Calculated properties

r2SCAN+U run on CuO4U [P2_1/c, No. 14] finished: mean-field estimate of the ordering temperature = 25 K, asymptotic Curie temperature = -7.7 K, magnon energy bandwidth = 24 meV, maximum spin wave speed c_max = 8.6 km s⁻¹
r2SCAN run on IrRhRuV [Pmmm, No. 47] finished: elastic stiffness constant C11 = 457 GPa, elastic stiffness constant C12 = 243 GPa, elastic stiffness constant C13 = 230 GPa, elastic stiffness constant C22 = 473 GPa, elastic stiffness constant C23 = 219 GPa, elastic stiffness constant C33 = 484 GPa
LDA run on La2SbSe [R-3m] finished: electronic DOS in a window of about ±0.2 eV centered on the Fermi energy = 0.467 states/eV per atom, average Fermi velocity = 5.298 10⁵ m/s
r2SCAN run on MgSc2O4 [Cmce] finished: cell volume per atom = 11.4 Å³ per atom
r2SCAN run on Ca2IrSi3 [Fmmm, No. 69] finished: real relative permittivity (n² − k²) at 633 nm = 0.34, Im(ε) at 633 nm = 10
r2SCAN+U run on SrCe3V4O16 [P-4m2] finished: saturation magnetisation μ_0M_s = 0.067 T, spin polarization P at the Fermi energy = 100 %
PET-MAD-S 1.6 (machine-learned potential) run on BMg3N3 [P4/mmm, No. 123] finished: elastic stiffness coefficient c44 = 18.08 GPa, Poisson's ratio (Hill) = 0.315, vL (polycrystal) = 8.151 km s⁻¹, aggregate shear-wave velocity VS = 4.239 km s⁻¹, Debye temperature (elastic) = 640.9 K
GW (G₀W₀@r2SCAN) run on As6Ga5In3P2 [R3m, No. 160], +1.6% biaxial strain in the (0001) plane finished: calculated electronic band gap = 0.71 eV
r2SCAN run on GaP [Cm] finished: net spin moment = 0.00 μ_B/atom
r2SCAN run on YV2Ir2 [I4/mmm] finished: compression modulus = 173 GPa
r2SCAN run on Mg5Sr [F-43m, No. 216] finished: cell volume per atom = 27.3 Å³ per atom
r2SCAN+rVV10 run on K4S7V2 [C2/m, No. 12] finished: hole mass 22° off the ab-plane normal = 0.34 mₑ, hole eff. mass (b direction) = 1.1 mₑ, hole effective mass at 8° from [10−1] = 4.8 mₑ
r2SCAN run on Ca2F6Pd [Cmce, No. 64] finished: Ca-projected mean phonon frequency = 222 cm^-1, Pd-projected mean phonon frequency = 193 cm^-1, F-projected mean phonon frequency = 288 cm^-1
r2SCAN run on LaCrGe3 [P63/mmc], (10-11) surface, ending in 2 Ge over Cr and, on the other side, ending in Ge over La finished: mean surface excess energy per unit area = 1.07 J m-2, tensile surface stress averaged over both faces and all in-plane directions = 1.0 N/m
r2SCAN run on Ag2CdP2S6, neutral antisite phosphorus on the sulfur sublattice in a sheet, 33-atom cell finished: total magnetic moment per cell = 1 μ_B, maximum spin magnetic moment on a single atom = 0.337 μ_B
r2SCAN run on Ge3Rh4SnSr2 [P-4m2, No. 115] finished: resistivity–mean free path product along the worst axis = 60.2 ×10⁻¹⁶ Ω m²